DFT results

r2SCAN predicts that LaYCo (Immm) (pressurized to 6 GPa) has a lowest optical phonon at the zone centre (negative if imaginary) of 58.43 cm⁻¹.
r2SCAN predicts that TaSn2 (Fddd) (temp. 300 K) has a cubic forces at classical thermal displacements percent of harmonic of 15, a four phonon percent of heat carrying phonons scattering of 11 and a tunnelling percent of conductivity of 9.
BEEF-vdW predicts that K2GeClBr3 (Immm) has an energy of formation of -1.47 eV/atom.
r2SCAN gives Cd2InSbO6 (R3) a hole mass (harmonic mean over directions) of 2.407 m_e.
SOGGA gives V2CdCl6 (C2/m) (remark: not the ground state) a net moment of 0.67 μB/atom.
HSE06 predicts that Li3U3VSe8 (R-3m) has a calculated least direct gap of 0.81 eV.
r2SCAN+U shifted to the HSE06 gap predicts that chromic fluoride (Fd-3m) has a refractive index at long wavelengths of 1.44, an electronic permittivity of 2.08, a refractive index at 589 nm of 1.46, a Abbe number of 50, an onset of direct absorption at 1 per μm of 5.55 eV and a calculated onset above band gap of 0.31 eV. Experiment gives CrF3 (R-3c) a refractive index of 1.582 (at 589 nm, greatest principal value).
r2SCAN+rVV10 gives amorphous zirconium hafnium silicon oxide (Hf/(Zr+Hf+Si) = 0.19, Si/(Zr+Hf+Si) = 0.08) (remark: a learned potential made the glass) a density of 6.00 g/cm³.
PBE0, of the electrons alone, at long wavelengths gives hafnium(IV) silicate (I41/amd) a birefringence of 0.056 and a refractive index of 1.877.
r2SCAN+rVV10 with HSE06 band edges gives the rhombohedral Pt2Te3 (0001)/bixbyite Dy2O3 (110) interface (remark: this method failed a lab check: a barrier's change between two metals on one substrate; 4f levels left out) an electron barrier of 3.53 eV and a hole barrier of 1.96 eV.
r2SCAN+rVV10 predicts that Rb2PtBr3Cl (Amm2) has a hole mass (along a) of 2.8 m_e, a hole mass (along c) of 30 m_e and a hole mass (along b) of 34 m_e.
r2SCAN+rVV10 predicts that As and Cd on each other's sites in CdAs2 (I4122) (charge: 0) has an energy to exchange two nearby atoms of 2.37 eV.
r2SCAN+rVV10 gives CH2HgN5 (P21/c) an electron mass (along b) of 0.61 m_e, an electron mass (at 16° from the normal to the bc plane) of 0.73 m_e and an electron mass (at 16° from c) of 2.2 m_e.
r2SCAN+U predicts that Co2P3O10 (C2/c) has an elastic constant (C11) of 79.2 GPa, an elastic constant (C12) of 31.3 GPa, an elastic constant (C13) of 51.6 GPa, an elastic constant (C22) of 88.6 GPa, an elastic constant (C23) of 35.0 GPa and an elastic constant (C33) of 87.9 GPa.
r2SCAN+rVV10 gives Ge2S3Br2 (P-1) a distance to the next valence band of 0.00 eV.
HSE06 gives K2TiSi3O9 (P63/m) an energy of formation of -2.84 eV/atom. In the lab, K2TiSi3O9 (P63/m) shows a formation enthalpy of -4395.1 kJ/mol, or -3.0368 eV/atom (wadeite, 298 K, drop-solution calorimetry).
r2SCAN with HSE06 band edges gives Mg on La's site in La3CuSiS7 (P63) (remark: further charges may be stable) an emission width at 300 K (electron capture at charge 0) of 0.34 eV.
LDA predicts that YPtAuAg (I-4m2) (+1% uniaxial strain along [001], other dimensions held) has a density of states within about 0.2 eV of the Fermi level of 0.312 states/eV per atom, a mean Fermi velocity of 6.325 10⁵ m/s, an energy relative to the unstrained cell of 1.186 meV/atom and a uniaxial stress, positive in tension of 2.246 GPa.
PBEsol gives ordered Ba2MgSb1.5As0.5 (Cm) an energy of formation of -0.99 eV/atom.
r2SCAN predicts that CaFe4P12 (Im-3) has a nearest neighbours (Fe–P) of 2.25 Å and a nearest neighbours (Ca–P) of 2.98 Å.
r2SCAN gives Ca5Ag3 (P63/mcm) a states at the Fermi level of 0.61 per eV per atom.
r2SCAN+rVV10 gives BiCrTe2 (R-3m) a quadrupole coupling size (Cr) of 3.16 MHz, a highest NQR line (Cr) of 1.58 MHz, a field gradient Vzz (Te) of 10.1 ×10²¹ V/m² and a field gradient's asymmetry (Te) of 0.00.
r2SCAN gives Ba2MnGe2OS6 (P-421m) a net moment of 0.00 μB/atom.
r2SCAN+rVV10 predicts that La4CoN (C2/m) has a states at the Fermi level per eV per atom of its element (La 5d) of 0.73, a states at the Fermi level per eV per atom of its element (La 4f) of 0.074, a states at the Fermi level per eV per atom of its element (Co 3d) of 0.37 and a states at the Fermi level per eV per atom of its element (N 2p) of 0.098.
HSE06 + spin-orbit coupling predicts that electrons in AgAlS2 (P3m1) has a Seebeck coefficient at 300 K (doping 1e+18 per cm³) of -449 μV/K, a Seebeck coefficient at 300 K (doping 1e+19 per cm³) of -285 μV/K, a Seebeck coefficient at 300 K (doping 1e+20 per cm³) of -160 μV/K and a Seebeck coefficient at 300 K (doping 1e+21 per cm³) of -45 μV/K.
r2SCAN predicts that Fe2ZnGa (P4/mmm) has a states at the Fermi level per eV per atom of its element (Fe 3d) of 0.72, a states at the Fermi level per eV per atom of its element (Zn 3d) of 0.017, a states at the Fermi level per eV per atom of its element (Ga 4s) of 0.037 and a states at the Fermi level per eV per atom of its element (Ga 4p) of 0.32.
DD-RSH-CAM predicts that Zn on the Se site (Zn_{Se}) in ordered Mg0.25Zn0.75Se (P-43m) has a transition level above valence band (+2/+1) of 2.10 eV, a transition level below conduction band (+2/+1) of 1.23 eV, a transition level above valence band (+1/0) of 2.24 eV, a transition level below conduction band (+1/0) of 1.10 eV, a transition level above valence band (0/-1) of 2.97 eV and a transition level below conduction band (0/-1) of 0.37 eV.
r2SCAN predicts that Al2Cu2S2TeSe (Cm) (remark: doubtful) has a hole mass (harmonic mean over directions) of 0.376 m_e.
PBEsol gives the (100) surface plane of BaAgSn (P4/nmm) (9.7 Å thick) a work function of 3.03 eV.
HSE06 gives the (010) surface plane of Ca2Cu2Sn (C2/c) (5.6 Å thick) a calculated band gap of 0.00 eV.
r2SCAN gives the (010) surface plane of RbZn2(HPO4)(PO4) (P-1) (O termination above ZnO) a calculated gap at face of 4.09 eV.
r2SCAN gives K2SrRu2O7 (I4/mmm) a shear modulus of 52 GPa and a Young's modulus of 133 GPa.